DFT results

formula, space group, system, functional, result
Co5In, Cmmm, -, r²SCAN, electronic DOS at the Fermi energy 0.85 per eV per atom
Sr2In2Ga, C2/m, -, r²SCAN, "intraband plasma frequency 2.68 eV; rms band velocity at the Fermi level 4.94 ×10⁵ m/s; ρλ 35.1 ×10⁻¹⁶ Ω m²; smallest intraband plasma frequency 1.77 eV; ωp,max 3.64 eV; ρλ product along the best axis 18.9 ×10⁻¹⁶ Ω m²"
Ti2Co2Au, P4/mbm, -, r2SCAN + SOC, orbital magnetic moment of titanium with spins along the a axis -0.003 μ_B
A-site-ordered perovskite SmCu3Fe4O12, -, -, r2SCAN+U shifted to the HSE06 gap, direct absorption coefficient at 589 nm 1.7 per μm; η_max of an ideal 0.5 μm thick solar cell (direct transitions only) 20.7 %
HfTa2Nb2, R-3m, -, r²SCAN, "intraband plasma frequency 5.22 eV; rms band velocity at the Fermi level 3.66 ×10⁵ m/s; ρλ 7.38 ×10⁻¹⁶ Ω m²; smallest intraband plasma frequency 4.85 eV; ωp,max 5.40 eV; ρλ product along the best axis 6.95 ×10⁻¹⁶ Ω m²"
La6Sb2Se3S, C2/m, -, r2SCAN+rVV10, abs(CQ) for S 2.21 MHz; frequency of the uppermost S NQR line 1.11 MHz
ZrWMo, Imma, -, r²SCAN, net spin moment 0.00 Bohr magnetons per atom
HgInBiTe, Cmmm, (331) face, r2SCAN+rVV10, surface energy γ 0.23 J/m²
RbZnCl3, Cmc21, -, r2SCAN+rVV10, density-of-states mass of conduction electrons 0.43 m_0; effective density of states in the conduction band at 300 K 7e+18 cm⁻³; energy distance from the lowest conduction band to the next 1.10 eV; hole eff. mass 2.2 m_0; density of states effective mass of holes 4.4 m_0; hole effective density of states (Nv) at 300 K 2.3e+20 cm⁻³
Y2Au3Zn4Ga, P-4m2, -, r²SCAN, "ħω_p (intraband, unscreened) 5.79 eV; minimum unscreened ħω_p over polarizations 4.43 eV; lowest bulk plasmon energy 11.95 eV; plasmonic FOM (−Re ε/Im ε) at 633 nm 1.1; solar absorptance αs (opaque) 30 %; luminous transmittance T_lum for a 10 nm thin film 43 %"
Ag3Se2, Fdd2, -, r²SCAN, formation energy per atom -0.05 eV atom⁻¹
Mg2IrTcO6, R3, "double counting: following, bands: r2scan, kelvin: 600", r2SCAN+DMFT at 600 K, relative change in resistivity for a tenfold reduction in the assumed scattering rate 19 %; DMFT power factor in the paramagnetic state at 600 K 6.1 μW/(cm K²); paramagnetic-state electron thermal conductivity at 600 K from dynamical mean-field theory 2.7 W/mK